## MgCoFeO4 (space group Imma, #74)
DFT-HSE06 results
net magnetic moment: 0.14 μB per atom

## ReCl5 (space group C2/c)
r2SCAN+rVV10 results
net magnetic moment: 0.00 μB per atom

## Sr2Pd18Sb3P7 (space group P3m1, #156)
DFT-r2SCAN results
net magnetic moment: 0.00 μB per atom

## KHgCd (space group Imm2, #44)
DFT-r2SCAN results
net magnetic moment: 0.00 μB per atom

## Li3Co5O8 (space group C2/m, #12)
r2SCAN+U results
net magnetic moment: 0.12 μB per atom

## IrSBr (space group R-3, #148)
r2SCAN+rVV10 results
net magnetic moment: 0.00 μB per atom

## V2O5 (space group P2_1, #4)
DFT-r2SCAN results
net magnetic moment: 0.00 μB per atom

## LuO(OH) (space group P2_1/m, #11)
DFT-r2SCAN results
net magnetic moment: 0.00 μB per atom

## CaMnO4 (space group I4_1/a, #88)
DFT-r2SCAN results
net magnetic moment: 0.17 μB per atom

## Lu2Pt (space group Pnma, #62)
r2SCAN+rVV10 results
net magnetic moment: 0.00 μB per atom

## K2AuBi (space group Cmcm, #63)
DFT-HSE06 results
net magnetic moment: 0.00 μB per atom

## SnF2 (space group I4mm, #107)
DFT-r2SCAN results
net magnetic moment: 0.00 μB per atom